First-principles data

## Ag₆PNbS₈ (#115)
MACE-MPA-0 (machine-learned potential) results
unit cell volume: 504.8 Å³
number of atoms in the cell: 16

## TiVB4 (P6/mmm)
r²SCAN+SOC results
unit cell volume: 48.72 Å³
number of atoms in the cell: 6

## Ge₁₅Si₃Se₂₈S₈ (#16)
HSEsol results
unit cell volume: 2219 Å³
number of atoms in the cell: 54
volume per atom: 41.10 Å³

## Al₃Cu₂Ir (#65)
r²SCAN+rVV10 results
unit cell volume (12 atoms): 156.0 Å³
volume per atom: 13.00 Å³

## Zr₂Hf (#191)
r²SCAN+SOC results
unit cell volume (3 atoms): 67.85 Å³
volume per atom: 22.62 Å³

## Cd4Ta2O9 (P-3c1)
r²SCAN results
unit cell volume (Z = 2): 392.4 Å³

## PbSi4C (Imm2)
r²SCAN results
unit cell volume (12 atoms): 231.3 Å³

## HfSnSe3S (P1)
PBE results
unit cell volume (12 atoms): 283.8 Å³

## Ti₇Ge (#200)
rVV10 results
unit cell volume (8 atoms): 135.4 Å³

## PtRhTa (#44)
r²SCAN results
unit cell volume (6 atoms): 92.64 Å³
volume per atom: 15.44 Å³

## NiAl (#12)
PBEsol results
unit cell volume: 251.7 Å³
number of atoms in the cell: 20
volume per atom: 12.58 Å³

## AuAgLu₂Te₄ (#4)
r²SCAN+rVV10 results
unit cell volume: 466.1 Å³
number of formula units Z: 2

## Heusler GaTiCo₂
MACE-MPA-0 (a learned potential that was trained on PBE), at its own relaxed structure and not DFT's results
unit cell volume: 197.4 Å³
number of formula units Z: 4

## CrB-type YbSi
PBEsol results
unit cell volume: 168.1 Å³
number of formula units Z: 4

## cadmium phosphite (CdHPO₃) (#148)
r²SCAN results
unit cell volume (hexagonal axes): 1339 Å³
number of formula units Z: 18
volume per atom: 12.40 Å³

## La2NiO4 (Fmmm)
MACE-MPA-0 (machine-learned potential) results
unit cell volume: 380.2 Å³
number of atoms in the cell: 28
volume per atom: 13.58 Å³

## ZnCd₂MgO₄ (#6)
PBE0-1/3 results
unit cell volume: 110.2 Å³
number of atoms in the cell: 8

## ZrIn₂Cl₆ (#162)
vdW-DF-cx results
unit cell volume (9 atoms): 269.1 Å³

## ZnAg₂SiO₄ (#7)
r²SCAN results
unit cell volume: 207.5 Å³
number of atoms in the cell: 16
volume per atom: 12.97 Å³

## La6As2SbBi3 (C2/m)
PBEsol results
unit cell volume: 782.1 Å³
number of formula units Z: 2

## As₄TeSe₅ (#8)
r²SCAN+rVV10 results
unit cell volume: 504.8 Å³
number of formula units Z: 2
volume per atom: 25.24 Å³

## Co₄TaNb₃ (#123)
MACE-MPA-0 (machine-learned potential) results
remark: doubtful: it relaxed to a cell whose proportions differ from the given one's by over 8%
unit cell volume: 114.9 Å³
number of formula units Z: 1
volume per atom: 14.37 Å³

## SnZn₆SiNF (#216)
PBEsol results
unit cell volume: 608.7 Å³
number of atoms in the cell: 40

## RhScNaAs (#216)
r²SCAN+rVV10 results
unit cell volume: 255.7 Å³
number of atoms in the cell: 16

## PdNiF6 (R-3)
MACE-MPA-0 (machine-learned potential) results
unit cell volume (hexagonal axes): 308.1 Å³
number of formula units Z: 3

## AuCu3-type Pd₃Lu
PBE+D3 results
unit cell volume: 65.56 Å³
number of formula units Z: 1

## ordered PtSe₁.₅S₀.₅ (#164)
rev-vdW-DF2 results
unit cell volume (12 atoms): 240.8 Å³

## NbTi₂C₂Si (#186)
PET-OMAD-S (machine-learned potential) results
unit cell volume: 145.0 Å³
number of atoms in the cell: 12

## ZnPbSSe (#123)
AM05 results
unit cell volume: 89.88 Å³
number of formula units Z: 1

## IrRu₃B₄ (#187)
r²SCAN results
unit cell volume (Z = 1): 81.44 Å³
volume per atom: 10.18 Å³

## MgLi₂H₄ (#55)
r²SCAN results
unit cell volume (Z = 2): 131.5 Å³
volume per atom: 9.390 Å³

## Y2Cu3As4 (R-3m)
r²SCAN+rVV10 results
unit cell volume (hexagonal axes, Z = 3): 531.9 Å³
volume per atom: 19.70 Å³